Simulation summary

DFT-HSE06 run on ordered Sn0.3Ge0.3Si0.4 [R3m] finished: volume of the unit cell (hexagonal axes, 30 atoms) = 751.1 Å³
PET-OMat-S (machine-learned potential) run on Co5Nb3Ti2 [P4/mmm] finished: volume of the unit cell = 137.3 Å³, number of atoms in the cell = 10
DFT-PBEsol run on CoNiSr2O6 [P4/mmm] finished: volume of the unit cell (Z = 1) = 108.1 Å³
PET-OMAD-S (machine-learned potential) run on antifluorite Rb2Te [Fm-3m] finished: volume of the unit cell = 599.1 Å³, number of formula units Z = 4, volume per atom = 49.92 Å³